r2SCAN gives Cu$_4$Zn (I4/m, No. 87) a field gradient Vzz (Cu) of 0.89 ×10²¹ V/m², a field gradient's asymmetry (Cu) of 0.86, a quadrupole coupling size (Cu) of 4.75 MHz, a highest NQR line (Cu) of 2.65 MHz, a field gradient Vzz (Zn) of 0.10 ×10²¹ V/m² and a field gradient's asymmetry (Zn) of 0.00.
r2SCAN+rVV10 shifted to the HSE06 gap gives Ag$_2$TcBr$_6$ (R-3, No. 148) a calculated onset above band gap of 0.07 eV, an onset of direct absorption at 10 per μm of 2.26 eV, a direct absorption at 589 nm of 0.89 per μm and an efficiency of an ideal solar cell 0.5 μm thick by direct absorption of 19.7 %.
r2SCAN gives Rb (Fddd, No. 70) a permittivity at 633 nm (ε1) of -2.4 and a permittivity at 633 nm (ε2) of 0.39.
r2SCAN + SOC predicts that Ag4TeO5 (I4/m) (remark: The undoped crystal's own electrons and holes change the coefficient by 10 μV/K or more up to 10¹⁹ per cm³ at 300 K, up to 10²¹ at 600 K and up to 10²¹ at 900 K, and the second set's often at heavier doping and lower temperature too. Those values, of which some even have their sign reversed, hang on the gap, and on giving electrons and holes the same relaxation time. r2SCAN usually makes a gap too narrow. HSE06 gives these bands a gap of 0.86 eV) has a undoped conductivity over relaxation time (a, 300 K) of 0.15 ×10¹⁸ per Ω m s, a undoped conductivity over relaxation time (a, 600 K) of 1.5 ×10¹⁸ per Ω m s, a undoped conductivity over relaxation time (a, 900 K) of 4.2 ×10¹⁸ per Ω m s, a undoped conductivity over relaxation time (c, 300 K) of 0.45 ×10¹⁸ per Ω m s, a undoped conductivity over relaxation time (c, 600 K) of 3.3 ×10¹⁸ per Ω m s and a undoped conductivity over relaxation time (c, 900 K) of 7.3 ×10¹⁸ per Ω m s.
r2SCAN predicts that ZrCu$_5$Al$_7$ (Imm2, No. 44) has a field gradient Vzz (Zr) of -1.85 ×10²¹ V/m², a field gradient's asymmetry (Zr) of 0.13, a quadrupole coupling size (Zr) of 7.88 MHz and a highest NQR line (Zr) of 2.35 MHz.
r2SCAN+rVV10 predicts that K$_3$TlTh$_2$S$_6$ (C2/m, No. 12) has a field gradient Vzz (Tl) of 11.1 ×10²¹ V/m², a field gradient's asymmetry (Tl) of 0.46, a field gradient Vzz (Th) of 17.4 ×10²¹ V/m², a field gradient's asymmetry (Th) of 0.31, a quadrupole coupling size (Th) of 1310 MHz and a highest NQR line (Th) of 386 MHz.
HSE06 gives Tl2BiNpO8 (Cmmm) a calculated band gap of 0.48 eV.
PBEsol predicts that SnSiO$_4$ (I4$_1$/a, No. 88) has a lowest optical phonon at the zone centre (negative if imaginary) of 148.6 cm⁻¹, a mean electronic relative permittivity of 4.527, a long-wavelength refractive index (mean over directions) of 2.128 and a birefringence (extraordinary less ordinary index) of 0.017.
r2SCAN + SOC gives hole carriers in Ag$_2$GeSiTe$_4$ (Fmm2, No. 42) (remark: The undoped crystal's own electrons and holes change the coefficient by 10 μV/K or more up to 10¹⁸ per cm³ at 300 K, up to 10¹⁹ at 600 K and up to 10²⁰ at 900 K, and the second set's often at heavier doping and lower temperature too. Those values, of which some even have their sign reversed, hang on the gap, and on giving electrons and holes the same relaxation time. r2SCAN usually makes a gap too narrow. HSE06 gives these bands a gap of 0.41 eV) a Seebeck coefficient at 300 K (doping 1e+18 per cm³) of 146 μV/K, a Seebeck coefficient at 300 K (doping 1e+19 per cm³) of 218 μV/K, a Seebeck coefficient at 300 K (doping 1e+20 per cm³) of 96 μV/K and a Seebeck coefficient at 300 K (doping 1e+21 per cm³) of 46 μV/K.
HSE06 + SOC gives electron carriers in CdGeAsP (I2$_1$2$_1$2$_1$, No. 24) a highest power factor over relaxation time (300 K) of 1.4 ×10¹⁰ W/(m K² s), a highest power factor over relaxation time (600 K) of 11 ×10¹⁰ W/(m K² s) and a highest power factor over relaxation time (900 K) of 33 ×10¹⁰ W/(m K² s).
r2SCAN gives the (11-20) surface of SiC (R-3m) a surface energy of 3.15 J/m2. Experimentally, SiC (hexagonal, P63mc) has a mean surface energy of 3 J/m².
r2SCAN gives Ni$_3$AgCuGa$_3$ (Pmm2, No. 25) a density of 8.889 g/cm³, a mean distance to the nearest neighbour of 2.456 Å, a lattice constant a of 2.735 Å, a lattice constant b of 7.365 Å, a lattice constant c of 5.163 Å and a mean distance from the Ga site to its 12 nearest neighbours of 2.657 Å.
HSE06 + SOC predicts that hole carriers in CaCdPb (P-62m, No. 189) has a highest power factor over relaxation time (300 K) of 0.32 ×10¹⁰ W/(m K² s).
r2SCAN + SOC gives Li3SmBi2 (P-3m1) (remark: The undoped crystal's own electrons and holes change the coefficient by 10 μV/K or more up to 10²⁰ per cm³ at 300 K, up to 10²⁰ at 600 K and up to 10²⁰ at 900 K, and the second set's often at heavier doping and lower temperature too. Those values, of which some even have their sign reversed, hang on the overlap, and on giving electrons and holes the same relaxation time. r2SCAN can close a real gap. In the DFT code and without spin-orbit coupling, HSE06 gives these bands no gap) a undoped carriers of each sign (300 K) of 1.9e+20 per cm³, a undoped carriers of each sign (600 K) of 2.1e+20 per cm³ and a undoped carriers of each sign (900 K) of 2.6e+20 per cm³.
r2SCAN predicts that CuAuAl (I4mm, No. 107) has a quadrupole coupling size (Al) of 2.68 MHz and a highest NQR line (Al) of 0.805 MHz.
HSE06 predicts that a CuAlSe$_2$(110) [I-42d]/AlP(110) [F-43m] junction has a valence offset (film less substrate) of 0.33 eV.
r2SCAN predicts that Er$_5$Ni$_2$Ru$_4$Sn$_4$Si$_4$Te$_2$ (I4/mmm, No. 139) (remark: 4f moments left out) has a net moment of 0.00 μB/atom.
r2SCAN gives V$_2$WO$_8$ (Cm, No. 8) an elastic constant (C46) of 0.1 GPa.
r2SCAN predicts that LaNiPdZn (R3m) has a plasma frequency of 4.14 eV, a rms Fermi velocity of 4.95 ×10⁵ m/s, a resistivity times mean free path of 15.3 ×10⁻¹⁶ Ω m², a lowest plasma frequency of 3.09 eV, a highest plasma frequency of 4.58 eV and a resistivity times mean free path along best axis of 13.0 ×10⁻¹⁶ Ω m².
r2SCAN+rVV10 gives a BN(0001) [P6$_3$/mmc]/AlSb(110) [F-43m] junction a work of separation of 0.222 J/m², a shortest distance across of 3.59 Å and an interface dipole of -0.227 eV.
r2SCAN+rVV10 predicts that BiCuP2Se6 (P-31c) has an energy of formation of -0.21 eV/atom.
r2SCAN gives Ti$_2$Co$_2$Ga (Immm, No. 71) an absorption of a small sphere in water (400 to 700 nm) of 10 μm²/μm³ and an absorption of a small sphere in water (700 to 1350 nm) of 4.2 μm²/μm³.
r2SCAN+rVV10 gives a TiN(100) [Fm-3m]/PbS(100) [Fm-3m] junction (remark: this method failed a lab check: work of separation) a work of separation of 0.923 J/m².
r2SCAN+rVV10 predicts that ScGeTe$_4$ (Cmc2$_1$, No. 36) has an electrons per atom (filled shells, Sc 3d) of 1.8, a band centre from the Fermi level (filled shells, Sc 3d) of -1.79 eV, an electrons per atom (filled shells, Ge 4s) of 1.7, a band centre from the Fermi level (filled shells, Ge 4s) of -7.78 eV, an electrons per atom (filled shells, Ge 4p) of 2.4 and an electrons per atom (filled shells, Te 5s) of 1.8.